[HSE] stannite copper cadmium germanium selenide, Hᵢ defect: trap level Et − Ev (+1/0) = 0.85 eV, trap depth Ec − Et (+1/0) = 0.00 eV
[DD-RSH-CAM] monoclinic Sr₄O(SeO₃)Se₂ (space group Pm, monoclinic), Hᵢ defect: trap level Et − Ev (+1/-1) = 3.06 eV, trap depth Ec − Et (+1/-1) = 1.13 eV
[HSE] rhombohedral Cd₅SeS₄ (space group R3m, rhombohedral), Fe_{Cd} defect, site 3a at 0 0 0: trap level Et − Ev (+1/0) = 0.49 eV, trap depth Ec − Et (+1/0) = 1.22 eV
[r2SCAN with HSE06 band edges] SrMgZnF6 (space group P-31c), interstitial H: trap level Et − Ev (+1/-1) = 5.36 eV, trap depth Ec − Et (+1/-1) = 2.50 eV
[r2SCAN with HSE06 band edges] tetragonal Ca₃BN₃ (space group P4/mmm, tetragonal), Vac_{N} defect, site 1c at 0.5 0.5 0 (remark: further charges may be stable): trap level Et − Ev (+2/+1) = 0.88 eV, trap depth Ec − Et (+2/+1) = 0.45 eV, trap level Et − Ev (+1/0) = 1.30 eV, trap depth Ec − Et (+1/0) = 0.02 eV
[HSE] V2O5 (space group C2/m), Ni on V's site (remark: further charges may be stable): trap level Et − Ev (-1/-2) = 2.36 eV, trap depth Ec − Et (-1/-2) = 0.78 eV
[r2SCAN with HSE06 band edges] orthorhombic BaNdGaO₄ (space group P2₁2₁2₁, orthorhombic), Mg_{Nd} defect (remark: further charges may be stable; 4f levels left out): trap level Et − Ev (+2/0) = 0.77 eV, trap depth Ec − Et (+2/0) = 4.70 eV, trap level Et − Ev (0/-1) = 1.10 eV, trap depth Ec − Et (0/-1) = 4.37 eV
[r²SCAN] a-YO (atomic ratio Y:O = 40:60), Clᵢ defect, mean over sites (remark: the same calculation in HSE06 failed its lab check; a learned potential made the glass): trap level Et − Ev (0/-1) = 0.42 eV, trap level Et − Ev (+1/-1) = 0.57 eV
[DD-RSH-CAM] trigonal LiCaYBr₆ (space group P3̄1c, trigonal), Zr_{Y} defect: trap level Et − Ev (+1/0) = 3.73 eV, trap depth Ec − Et (+1/0) = 3.04 eV, trap level Et − Ev (0/-1) = 5.30 eV, trap depth Ec − Et (0/-1) = 1.48 eV
[r2SCAN with HSE06 band edges] GeS2 (space group I-42d), interstitial H: trap level Et − Ev (+1/-1) = 2.23 eV, trap depth Ec − Et (+1/-1) = 1.47 eV
[HSE] tetragonal lead titanate (space group P4mm, tetragonal), Wᵢ defect: trap level Et − Ev (+4/+3) = 1.82 eV, trap depth Ec − Et (+4/+3) = 1.30 eV, trap level Et − Ev (+1/0) = 2.26 eV, trap depth Ec − Et (+1/0) = 0.86 eV
[HSE] monoclinic zirconia (space group P2₁/c, monoclinic), Ge_{Zr}-Ti_{Zr} complex: trap level Et − Ev (+1/0) = 0.72 eV, trap depth Ec − Et (+1/0) = 4.49 eV, trap level Et − Ev (0/-2) = 3.71 eV, trap depth Ec − Et (0/-2) = 1.50 eV, trap level Et − Ev (-2/-3) = 4.07 eV, trap depth Ec − Et (-2/-3) = 1.14 eV